Simulation summary

r2SCAN gives ZrRu2O6 (P21/c) a net moment of 0.00 μB/atom.